Formula  Space group  Method  Remark  Result
PdAu<sub>2</sub>F<sub>6</sub>  P-1, No. 2  r²SCAN+SOC  The undoped crystal's own electrons and holes change the coefficient by 10 μV/K or more up to 10²⁰ per cm³ at 600 K and up to 10²¹ at 900 K, and the second set's often at heavier doping and lower temperature too. Those values, of which some even have their sign reversed, hang on the gap, and on giving electrons and holes the same relaxation time. r2SCAN usually makes a gap too narrow. HSE06 gives these bands a gap of 1.90 eV; The holes are so heavy that they may hop rather than move in bands, which the calculation assumes  Seebeck coefficient S (undoped, DOS scattering, 300 K) -725 μV K⁻¹; Seebeck coefficient S (undoped, DOS scattering, 600 K) -477 μV K⁻¹; Seebeck coefficient S (undoped, DOS scattering, 900 K) -356 μV K⁻¹
antiperovskite Sr<sub>3</sub>SnO  -  HSE06+SOC  -  Seebeck coefficient S (undoped, DOS scattering, 300 K) 39 μV K⁻¹; Seebeck coefficient S (undoped, DOS scattering, 600 K) 28 μV K⁻¹; Seebeck coefficient S (undoped, DOS scattering, 900 K) 24 μV K⁻¹
AgAlTeSe  Cc  r²SCAN+SOC  -  Seebeck coefficient S (undoped, DOS scattering, 900 K) -904 μV K⁻¹
BaLa<sub>2</sub>TiN<sub>4</sub>  Cmcm, No. 63  r²SCAN+SOC  The undoped crystal's own electrons and holes change the coefficient by 10 μV/K or more up to 10¹⁸ per cm³ at 900 K, and the second set's often at heavier doping and lower temperature too. Those values hang on the gap, and on giving electrons and holes the same relaxation time. r2SCAN usually makes a gap too narrow. HSE06 gives these bands a gap of 1.95 eV  Seebeck coefficient S (undoped, DOS scattering, 900 K) -743 μV K⁻¹
TlDySe<sub>2</sub>  R-3m, No. 166  r²SCAN+SOC  -  Seebeck coefficient S (undoped, DOS scattering, 900 K) 757 μV K⁻¹
SrMg2As2  P-3m1  HSE06+SOC  -  Seebeck coefficient S (undoped, DOS scattering, 900 K) -160 μV K⁻¹
HfZrTiNi<sub>3</sub>PdAs<sub>4</sub>  Pm, No. 6  r²SCAN+SOC  The undoped crystal's own electrons and holes change the coefficient by 10 μV/K or more up to 10²⁰ per cm³ at 300 K, up to 10²¹ at 600 K and up to 10²¹ at 900 K, and the second set's often at heavier doping and lower temperature too. Those values, of which some even have their sign reversed, hang on the overlap, and on giving electrons and holes the same relaxation time. r2SCAN can close a real gap. HSE06 gives these bands no gap  Seebeck coefficient S (undoped, DOS scattering, 300 K) 17 μV K⁻¹; Seebeck coefficient S (undoped, DOS scattering, 600 K) 26 μV K⁻¹; Seebeck coefficient S (undoped, DOS scattering, 900 K) 29 μV K⁻¹
LiSr2Ge3  Fmmm  r²SCAN+SOC  The undoped crystal's own electrons and holes change the coefficient by 10 μV/K or more up to 10²⁰ per cm³ at 300 K, up to 10²¹ at 600 K and up to 10²¹ at 900 K, and the second set's often at heavier doping and lower temperature too. Those values, of which some even have their sign reversed, hang on the overlap, and on giving electrons and holes the same relaxation time. r2SCAN can close a real gap. HSE06 gives these bands no gap  Seebeck coefficient S (undoped, DOS scattering, 300 K) 5 μV K⁻¹; Seebeck coefficient S (undoped, DOS scattering, 600 K) 26 μV K⁻¹; Seebeck coefficient S (undoped, DOS scattering, 900 K) 34 μV K⁻¹
Y<sub>3</sub>ScS<sub>6</sub>  P2<sub>1</sub>/m, No. 11  HSE06+SOC  -  Seebeck coefficient S (undoped, DOS scattering, 900 K) -220 μV K⁻¹
BaSrMgAsP  Cmc2<sub>1</sub>, No. 36  r²SCAN+SOC  -  Seebeck coefficient S (undoped, DOS scattering, 600 K) -796 μV K⁻¹; Seebeck coefficient S (undoped, DOS scattering, 900 K) -591 μV K⁻¹
cubic magnesium silicide  -  HSE06+SOC  -  Seebeck coefficient S (undoped, DOS scattering, 300 K) -706 μV K⁻¹; Seebeck coefficient S (undoped, DOS scattering, 600 K) -345 μV K⁻¹; Seebeck coefficient S (undoped, DOS scattering, 900 K) -219 μV K⁻¹
arsenopyrite-type iridium pernitride  -  r²SCAN+SOC  The undoped crystal's own electrons and holes change the coefficient by 10 μV/K or more up to 10¹⁹ per cm³ at 600 K and up to 10²⁰ at 900 K, and the second set's often at heavier doping and lower temperature too. Those values hang on the gap, and on giving electrons and holes the same relaxation time. r2SCAN usually makes a gap too narrow. HSE06 gives these bands a gap of 1.10 eV  Seebeck coefficient S (undoped, DOS scattering, 300 K) 742 μV K⁻¹; Seebeck coefficient S (undoped, DOS scattering, 600 K) 373 μV K⁻¹; Seebeck coefficient S (undoped, DOS scattering, 900 K) 257 μV K⁻¹
marcasite-type FeP2  Pnnm  HSE06+SOC  -  Seebeck coefficient S (undoped, DOS scattering, 900 K) -2 μV K⁻¹
MgAs<sub>2</sub>  I4<sub>1</sub>22, No. 98  HSE06+SOC  -  Seebeck coefficient S (undoped, DOS scattering, 900 K) -749 μV K⁻¹
GeAsSe  Pnna, No. 52  r²SCAN+SOC  -  Seebeck coefficient S (undoped, DOS scattering, 900 K) -922 μV K⁻¹
Sr<sub>3</sub>GeO  Imma, No. 74  HSE06+SOC  -  Seebeck coefficient S (undoped, DOS scattering, 300 K) 334 μV K⁻¹; Seebeck coefficient S (undoped, DOS scattering, 600 K) 102 μV K⁻¹; Seebeck coefficient S (undoped, DOS scattering, 900 K) 24 μV K⁻¹
Ba<sub>2</sub>MgP<sub>2</sub>  Cmc2<sub>1</sub>, No. 36  r²SCAN+SOC  -  Seebeck coefficient S (undoped, DOS scattering, 600 K) -766 μV K⁻¹; Seebeck coefficient S (undoped, DOS scattering, 900 K) -589 μV K⁻¹
PbO<sub>2</sub> (lead dioxide)  C2/m, No. 12  r²SCAN+SOC  The undoped crystal's own electrons and holes change the coefficient by 10 μV/K or more up to 10¹⁹ per cm³ at 300 K, up to 10²⁰ at 600 K and up to 10²¹ at 900 K, and the second set's often at heavier doping and lower temperature too. Those values, of which some even have their sign reversed, hang on the gap, and on giving electrons and holes the same relaxation time. r2SCAN usually makes a gap too narrow. HSE06 gives these bands a gap of 0.77 eV  Seebeck coefficient S (undoped, DOS scattering, 300 K) -174 μV K⁻¹; Seebeck coefficient S (undoped, DOS scattering, 600 K) -110 μV K⁻¹; Seebeck coefficient S (undoped, DOS scattering, 900 K) -87 μV K⁻¹
SrCa<sub>2</sub>SbN  P4/mmm, No. 123  r²SCAN+SOC  The undoped crystal's own electrons and holes change the coefficient by 10 μV/K or more up to 10¹⁸ per cm³ at 600 K and up to 10¹⁹ at 900 K, and the second set's often at heavier doping and lower temperature too. Those values hang on the gap, and on giving electrons and holes the same relaxation time. r2SCAN usually makes a gap too narrow. HSE06 gives these bands a gap of 0.87 eV  Seebeck coefficient S (undoped, DOS scattering, 300 K) 351 μV K⁻¹; Seebeck coefficient S (undoped, DOS scattering, 600 K) 109 μV K⁻¹; Seebeck coefficient S (undoped, DOS scattering, 900 K) 24 μV K⁻¹
SrAs3  C2/m  r²SCAN+SOC  The undoped crystal's own electrons and holes change the coefficient by 10 μV/K or more up to 10²⁰ per cm³ at 300 K, up to 10²⁰ at 600 K and up to 10²⁰ at 900 K, and the second set's often at heavier doping and lower temperature too. Those values, of which some even have their sign reversed, hang on the overlap, and on giving electrons and holes the same relaxation time. r2SCAN can close a real gap  Seebeck coefficient S (undoped, DOS scattering, 300 K) 7 μV K⁻¹; Seebeck coefficient S (undoped, DOS scattering, 600 K) 13 μV K⁻¹; Seebeck coefficient S (undoped, DOS scattering, 900 K) 19 μV K⁻¹